{"formula": "C1 Nb1 Si1 Sn1", "sg": "Pmn21", "xc": "SCAN", "cell volume [Å³]": 126.2, "number of formula units Z": 2}
{"formula": "chromium tin sulfide (CrSnS2)", "sg": "R-3m", "xc": "r2SCAN", "cell volume (hexagonal axes, Z = 3) [Å³]": 250.7}
{"formula": "chromium niobium tungsten nitride (Cr2NbWN4)", "sg": "P3m1", "xc": "PBEsol", "cell volume [Å³]": 87.58, "number of atoms in the cell": 8, "volume per atom [Å³]": 10.95}
{"formula": "Sr-Rh-Ga compound SrRhGa3", "sg": "I4mm", "xc": "SCAN", "cell volume [Å³]": 200.6, "number of atoms in the cell": 10}
{"formula": "vanadium silicide (V7Si)", "sg": "I4/mmm", "xc": "r2SCAN", "cell volume [Å³]": 209.8, "number of formula units Z": 2}
{"formula": "zircon lutetium orthovanadate", "xc": "PET-OMAD-S (machine-learned potential)", "cell volume [Å³]": 309.2, "number of formula units Z": 4, "volume per atom [Å³]": 12.88}
{"formula": "Fe-Co-Ni compound Fe2CoNi4", "sg": "Imm2", "xc": "PBEsol", "cell volume [Å³]": 148.7, "number of atoms in the cell": 14}
{"formula": "B1 Fe6 Ge2", "sg": "P-62m", "xc": "WC", "cell volume [Å³]": 100.3, "number of formula units Z": 1}
{"formula": "Hf-V-Pd compound HfV2Pd2", "sg": "Cmcm", "xc": "MACE-MPA-0 (machine-learned potential)", "cell volume (Z = 4) [Å³]": 313.6, "volume per atom [Å³]": 15.68}
{"formula": "LaCuO3", "sg": "R-3c", "xc": "LDA", "cell volume (hexagonal axes, Z = 6) [Å³]": 333.9}
{"formula": "Ac1 F1 Te2", "sg": "Amm2", "xc": "r2SCAN+rVV10", "cell volume (24 atoms) [Å³]": 677.8}
{"formula": "samarium erbium chloride (SmErCl6)", "sg": "P-3", "xc": "r2SCAN", "cell volume [Å³]": 389.0, "number of atoms in the cell": 16, "volume per atom [Å³]": 24.31}